DFT results

Crystal  Theory  S (undoped, 300 K) [μV/K]  S (undoped, 600 K) [μV/K]  S (undoped, 900 K) [μV/K]
α-magnesium antimonide  HSE06 with spin–orbit coupling  -176  -170  -168